Computed values

1. Cs2Pd(IO3)6 [R-3]: r2SCAN volume of the unit cell (hexagonal axes) 1383 Å³, number of atoms in the cell 81
2. EuCdSn [P63mc]: r2SCAN volume of the unit cell 165.9 Å³, number of atoms in the cell 6
3. WGeSi [Fdd2]: PBEsol volume of the unit cell (24 atoms) 339.2 Å³
4. CaFe2PtO6 [R3]: r2SCAN volume of the unit cell (hexagonal axes, 30 atoms) 333.3 Å³
5. Rh2PdGa [I4/mmm]: r2SCAN volume of the unit cell (8 atoms) 112.5 Å³, volume per atom 14.06 Å³
6. SrAg2SnSi [I4mm]: PBEsol volume of the unit cell 220.6 Å³, number of formula units Z 2, volume per atom 22.06 Å³
7. BaSrPb2Se4 [P2/m]: LDA volume of the unit cell 237.2 Å³, number of atoms in the cell 8, volume per atom 29.64 Å³
8. RbSnSb [R3m]: HSE12 volume of the unit cell (hexagonal axes) 350.3 Å³, number of formula units Z 3
9. Pt2AgCu2 [I4mm]: r2SCAN volume of the unit cell (Z = 2) 141.5 Å³
10. ZrCuPb [P63/mmc]: PET-OMAD-S (machine-learned potential) volume of the unit cell (Z = 2) 114.3 Å³
11. ordered ZnSe0.5Te0.5 [Pmmm]: r2SCAN volume of the unit cell (4 atoms) 85.04 Å³
12. CoNi2Ga3 [P4/mmm]: HSE06 volume of the unit cell (6 atoms) 70.93 Å³